DFT results

Task: estimate the r2SCAN with HSE06 band edges result for an ErGa3 contact to c-BN(001) (remark: this method failed its lab check; 4f levels left out).
Answer: electron barrier 3.19 eV and hole barrier 2.59 eV

Q: What does r2SCAN+rVV10 with HSE06 band edges give for a BaAg2(011) contact on hexagonal BN(0001) (remark: this method failed a lab check: a barrier's change between two metals on one substrate)?
A: The electron barrier is 0.59 eV and the hole barrier is 4.93 eV.

Task: estimate the r2SCAN+rVV10 with HSE06 band edges result for Pm-3m NdHg(100) on P4/nmm ThOTe(001) (remark: this method failed a lab check: a barrier's change between two metals on one substrate; 4f levels left out).
Answer: electron barrier -0.353 eV and hole barrier 0.895 eV

Task: estimate the hybrid DFT (HSE06) result for Pt in place of Sc at the interface of ScSi(010) on Si(001) (1.69×10¹⁴ per cm²) (remark: another sort of site lies lower; the Fermi level reaches a band edge; an idealized interface; the same calculation in r2SCAN failed its lab check).
Answer: electron barrier 0.15 eV and hole barrier 1.00 eV

Q: What does r2SCAN with HSE06 band edges give for a Zn contact to ZnTe(110) (remark: this method failed a lab check: a barrier's change between two contacts on one III–V crystal; this method failed a lab check: a barrier's change between two nitrides or other such compounds on Si or Ge)?
A: The electron barrier is 1.11 eV and the hole barrier is 0.848 eV.

Q: What does r2SCAN+rVV10 with HSE06 band edges give for an Y2C(0001) contact on InGaZnO4(11-20) (remark: this method failed a lab check: a barrier's change between two metals on one substrate)?
A: The electron barrier is -0.254 eV and the hole barrier is 3.24 eV.

Task: estimate the DFT (r2SCAN) result for Al in place of Ga at the interface of Pt(311) on GaN(10-10) (2.02×10¹⁴ per cm²) (remark: an idealized interface; this method failed its lab check on Si and Ge).
Answer: electron barrier 1.47 eV and hole barrier 0.89 eV

Q: What does r2SCAN+rVV10 with HSE06 band edges give for a Nb(110) contact on InSb(110) (remark: this method failed a lab check: a barrier's change between two metals on one substrate)?
A: The electron barrier is -0.459 eV and the hole barrier is 0.547 eV.

Task: estimate the r2SCAN+rVV10 with HSE06 band edges result for a Pt2Si(101) contact on cubic HfO2(111) (remark: this method failed a lab check: a barrier's change between two metals on one substrate).
Answer: electron barrier 2.27 eV and hole barrier 3.16 eV

Q: What does r2SCAN with HSE06 band edges give for an ErSi contact to Si(001), with segregated In (remark: this method failed its lab check; 4f levels left out)?
A: The electron barrier is 0.54 eV and the hole barrier is 0.58 eV.

Q: What does r2SCAN+rVV10 with HSE06 band edges give for a LaMg2(111) contact on Ta3N5(001) (remark: this method failed a lab check: a barrier's change between two metals on one substrate)?
A: The electron barrier is -0.0249 eV and the hole barrier is 2.26 eV.

Task: estimate the r2SCAN+rVV10 with HSE06 band edges result for the Mg-terminated KMgF3(001)/Mo(110) interface.
Answer: electron barrier 3.94 eV